{"compound": "SrRe2O8", "space_group": "I4/m, no. 87", "method": "r2SCAN+rVV10", "D_calc [g/cm^3]": 4.47, "atomization energy per atom [eV/atom]": 5.87, "expt.": "SrRe2O8 (phase not stated): density = 4.95 g/cm³"}
{"compound": "Ca7Zn2N10", "space_group": "I4/mmm", "method": "r²SCAN", "D_calc [g/cm^3]": 3.29, "atomization energy per atom [eV/atom]": 4.16, "electronic DOS g(EF) [per eV per atom]": 0.16}
{"compound": "Cs2CaNiCl6", "space_group": "P-6m2, no. 187", "method": "r²SCAN", "D_calc [g/cm^3]": 3.20, "signed distance to the hull of all other phases (positive above) [meV/atom]": 31, "atomization energy per atom [eV/atom]": 3.68}
{"compound": "NiBi3", "space_group": "Pnma, no. 62", "method": "r²SCAN", "D_calc [g/cm^3]": 10.31, "signed distance to the hull of all other phases (positive above) [meV/atom]": 26, "atomization energy per atom [eV/atom]": 2.85, "electronic DOS g(EF) [per eV per atom]": 0.58, "expt.": "density = 10.9 g/cm³ (single crystal, X-ray density, X-ray diffraction)"}
{"compound": "NaScS2", "space_group": "R-3m, no. 166", "method": "r²SCAN", "D_calc [g/cm^3]": 2.73, "atomization energy per atom [eV/atom]": 4.77}
{"compound": "ThPdGa", "space_group": "P-62m, no. 189", "method": "r²SCAN", "D_calc [g/cm^3]": 10.70, "signed distance to the hull of all other phases (positive above) [meV/atom]": -24, "atomization energy per atom [eV/atom]": 5.15, "electronic DOS g(EF) [per eV per atom]": 0.44}
{"compound": "Hf5Sn2S12", "space_group": "C2/m", "method": "GGA-PBE", "D_calc [g/cm^3]": 5.03, "signed distance to the hull of all other phases (positive above) [meV/atom]": 37, "atomization energy per atom [eV/atom]": 5.26}
{"compound": "EuInBS3", "space_group": "C2/m, no. 12", "method": "r2SCAN+rVV10", "D_calc [g/cm^3]": 4.30, "atomization energy per atom [eV/atom]": 4.44, "electronic DOS g(EF) [per eV per atom]": 0.14}
{"compound": "Ni2P", "space_group": "P-62m, no. 189", "method": "r²SCAN", "D_calc [g/cm^3]": 7.54, "atomization energy per atom [eV/atom]": 4.72, "electronic DOS g(EF) [per eV per atom]": 0.64, "expt.": "density = 7.2 g/cm³ (pycnometry)"}
{"compound": "RbAuS", "space_group": "Cmcm", "method": "r2SCAN+rVV10", "D_calc [g/cm^3]": 6.04, "signed distance to the hull of all other phases (positive above) [meV/atom]": -29, "atomization energy per atom [eV/atom]": 3.43}
{"compound": "CaI2", "space_group": "P-3m1, no. 164", "method": "r2SCAN+rVV10", "D_calc [g/cm^3]": 4.05, "signed distance to the hull of all other phases (positive above) [meV/atom]": -704, "atomization energy per atom [eV/atom]": 3.56, "expt.": "density = 3.96 g/cm³ (hexagonal), cohesive energy = 3.18 eV per atom (heats of formation)"}
{"compound": "La2Rh3Sn5", "space_group": "Ibam, no. 72", "method": "GGA-PBE", "D_calc [g/cm^3]": 8.47, "signed distance to the hull of all other phases (positive above) [meV/atom]": 9, "atomization energy per atom [eV/atom]": 4.87, "electronic DOS g(EF) [per eV per atom]": 0.68}
{"compound": "CsLiThSe3", "space_group": "Cmcm, no. 63", "method": "r²SCAN", "D_calc [g/cm^3]": 5.25, "signed distance to the hull of all other phases (positive above) [meV/atom]": -38, "atomization energy per atom [eV/atom]": 4.48}
{"compound": "Mn2AlSi", "space_group": "I4/mmm, no. 139", "method": "r²SCAN", "D_calc [g/cm^3]": 5.32, "signed distance to the hull of all other phases (positive above) [meV/atom]": 33, "atomization energy per atom [eV/atom]": 3.99, "electronic DOS g(EF) [per eV per atom]": 0.62}
{"compound": "Ba3MoB2O9", "space_group": "P1, no. 1", "method": "r²SCAN", "D_calc [g/cm^3]": 4.95, "signed distance to the hull of all other phases (positive above) [meV/atom]": 45, "atomization energy per atom [eV/atom]": 6.16}
{"compound": "W2Ni3B", "space_group": "P63/mmc, no. 194", "method": "r²SCAN", "D_calc [g/cm^3]": 13.74, "signed distance to the hull of all other phases (positive above) [meV/atom]": 210, "atomization energy per atom [eV/atom]": 6.03, "electronic DOS g(EF) [per eV per atom]": 0.83}
{"compound": "AlSbO4", "space_group": "Cmmm, no. 65", "method": "GGA-PBE", "D_calc [g/cm^3]": 5.56, "atomization energy per atom [eV/atom]": 5.13}
{"compound": "NaZnNi2O4", "space_group": "C2/m, no. 12", "method": "r²SCAN", "D_calc [g/cm^3]": 5.91, "signed distance to the hull of all other phases (positive above) [meV/atom]": 39, "atomization energy per atom [eV/atom]": 4.27}
{"compound": "Sc(SCN)S", "space_group": "P4/nmm, no. 129", "method": "r2SCAN+rVV10", "D_calc [g/cm^3]": 2.19, "signed distance to the hull of all other phases (positive above) [meV/atom]": 241, "atomization energy per atom [eV/atom]": 5.45, "electronic DOS g(EF) [per eV per atom]": 0.15}
{"compound": "CsGaSe2", "space_group": "C2/c, no. 15", "method": "r²SCAN", "D_calc [g/cm^3]": 4.28, "signed distance to the hull of all other phases (positive above) [meV/atom]": 13, "atomization energy per atom [eV/atom]": 3.31}
{"compound": "TlPt2Se3", "space_group": "P-3m1, no. 164", "method": "HSE06+D3", "D_calc [g/cm^3]": 10.82, "signed distance to the hull of all other phases (positive above) [meV/atom]": -51}
{"compound": "Ni3Ga2Ge", "space_group": "P6/mmm, no. 191", "method": "r²SCAN", "D_calc [g/cm^3]": 7.75, "signed distance to the hull of all other phases (positive above) [meV/atom]": 40, "atomization energy per atom [eV/atom]": 4.24, "electronic DOS g(EF) [per eV per atom]": 0.53}
{"compound": "NaBaNiGa", "space_group": "Cmcm, no. 63", "method": "GGA-PBEsol", "D_calc [g/cm^3]": 4.11, "electronic DOS g(EF) [per eV per atom]": 0.68}
{"compound": "TmCo2ScO6", "space_group": "Pmc21, no. 26", "method": "GGA-PBE", "D_calc [g/cm^3]": 7.23, "signed distance to the hull of all other phases (positive above) [meV/atom]": 47}
{"compound": "K2CuFeBr6", "space_group": "P21/c, no. 14", "method": "r2SCAN+rVV10", "D_calc [g/cm^3]": 4.21, "signed distance to the hull of all other phases (positive above) [meV/atom]": 25, "atomization energy per atom [eV/atom]": 3.12}
{"compound": "KOs2O6", "space_group": "Amm2, no. 38", "method": "GGA-PBE", "D_calc [g/cm^3]": 6.93, "signed distance to the hull of all other phases (positive above) [meV/atom]": -47, "atomization energy per atom [eV/atom]": 5.28, "electronic DOS g(EF) [per eV per atom]": 0.34}
{"compound": "CsNiWCl6", "space_group": "P312", "method": "r2SCAN+U+rVV10", "D_calc [g/cm^3]": 3.63, "signed distance to the hull of all other phases (positive above) [meV/atom]": 34}
{"compound": "LiYCo2Ni2", "space_group": "Imm2, no. 44", "method": "r²SCAN", "D_calc [g/cm^3]": 6.60, "signed distance to the hull of all other phases (positive above) [meV/atom]": 61, "atomization energy per atom [eV/atom]": 4.20, "electronic DOS g(EF) [per eV per atom]": 0.54}
{"compound": "Li3Si2", "space_group": "I41/amd, no. 141", "method": "r²SCAN", "D_calc [g/cm^3]": 1.61, "atomization energy per atom [eV/atom]": 2.99, "electronic DOS g(EF) [per eV per atom]": 0.126}
{"compound": "ScCuSn", "space_group": "P63mc, no. 186", "method": "r²SCAN", "D_calc [g/cm^3]": 6.59, "signed distance to the hull of all other phases (positive above) [meV/atom]": 18, "atomization energy per atom [eV/atom]": 4.32, "electronic DOS g(EF) [per eV per atom]": 0.15}
{"compound": "ScTaC2", "space_group": "P4/mmm", "method": "r²SCAN", "D_calc [g/cm^3]": 9.00, "atomization energy per atom [eV/atom]": 7.57, "electronic DOS g(EF) [per eV per atom]": 0.16}
{"compound": "MS2-LiB", "method": "r²SCAN", "D_calc [g/cm^3]": 1.29, "atomization energy per atom [eV/atom]": 4.08, "electronic DOS g(EF) [per eV per atom]": 0.149}